Q: What does r2SCAN+U give for CaCrF5 [C2/c]?
A: The vibrational entropy at 50 K is 12.6 J/(mol K), the vibrational entropy at 100 K is 44.8 J/(mol K), the vibrational entropy at 200 K is 111.3 J/(mol K), the vibrational entropy at 298 K is 164.5 J/(mol K), the vibrational entropy at 600 K is 273.7 J/(mol K) and the vibrational entropy at 1000 K is 360.5 J/(mol K).

Q: What does r2SCAN meta-GGA give for Ta3Mo2Au intermetallic [P4/mmm, no. 123]?
A: The E above hull is 61 meV atom⁻¹, the energy of cohesion is 6.55 eV/atom, the DOS(EF) is 0.95 per eV per atom, the bare electronic specific heat coefficient γ is 13.38 mJ/(mol K²), the density ρ is 15.13 g/cm³ and the E_form (SOC) is -0.147 eV/atom.

Q: What does r2SCAN meta-GGA give for V2MoCr2 intermetallic [R-3m, no. 166]?
A: The E above hull is 103 meV atom⁻¹, the energy of cohesion is 4.35 eV/atom, the DOS(EF) is 0.57 per eV per atom, the bare electronic specific heat coefficient γ is 6.75 mJ/(mol K²) and the density ρ is 7.75 g/cm³.

Q: What does r2SCAN meta-GGA give for LaCu2Zn10 intermetallic [Fmmm, no. 69]?
A: The E above hull is 60 meV atom⁻¹, the energy of cohesion is 2.25 eV/atom, the DOS(EF) is 0.28 per eV per atom, the bare electronic specific heat coefficient γ is 8.7 mJ/(mol K²) and the density ρ is 7.69 g/cm³.